DFT results

[r2SCAN meta-GGA] Hf2Ti3VN6 (space group P-3m1): volume of the unit cell = 121.0 Å³, number of atoms in the cell = 12, volume per atom = 10.08 Å³
[DFT (PBEsol)] Zr7Pb3C4H4 (space group P-3m1, no. 164): unit cell volume (Z = 1) = 266.9 Å³
[HSE06 hybrid DFT] AgHg2GaSe4 (space group I-42m, no. 121): conventional cell volume (Z = 2) = 436.0 Å³
[DFT (PBEsol)] RbNaMg2P2 (space group P4mm, no. 99): volume of the conventional unit cell = 147.1 Å³, number of formula units Z = 1, volume per atom = 24.51 Å³
[PET-MAD-S 1.6 (machine-learned potential)] SnGeSi14 (space group P-42m): cell volume = 337.8 Å³, number of atoms in the cell = 16, volume per atom = 21.11 Å³
[DFT (PBEsol)] SrBiAgSe3 (space group Cmcm, no. 63): unit-cell volume = 609.5 Å³, number of atoms in the cell = 24
[r2SCAN+rVV10] NbWMo2Se8 (space group P-6m2): cell volume = 253.0 Å³, number of formula units Z = 1
[GFN1-xTB (tight binding)] In2PAs (space group P-4m2, no. 115): cell volume = 109.0 Å³, number of formula units Z = 1
[PET-OMat-S (machine-learned potential)] CaRhCoP2 (space group I-4m2, no. 119): cell volume (10 atoms) = 150.7 Å³
[r2SCAN meta-GGA] ZnGeP2 (space group P-4m2, no. 115): cell volume V (Z = 1) = 79.33 Å³
[r2SCAN meta-GGA] Ba2PCl (space group R-3m, no. 166): volume of the conventional unit cell (hexagonal axes, 12 atoms) = 425.9 Å³
[DFT (PBEsol)] La4Pd3O10 (space group I4/mmm, no. 139): volume of the unit cell = 448.4 Å³, number of formula units Z = 2, volume per atom = 13.19 Å³
[DFT (PBEsol)] ordered KTa0.5Nb0.5O3 (space group P4/mmm, no. 123): conventional cell volume (10 atoms) = 126.9 Å³
[TM] AlYPd2 (space group P4/mmm): unit cell volume (Z = 1) = 69.13 Å³
[HSEsol] Cs2InH3 (space group P-3m1, no. 164): unit cell volume = 329.5 Å³, number of atoms in the cell = 12
[r2SCAN meta-GGA] RhNiCu4 (space group P4/mmm, no. 123): volume of the unit cell (Z = 1) = 70.54 Å³, volume per atom = 11.76 Å³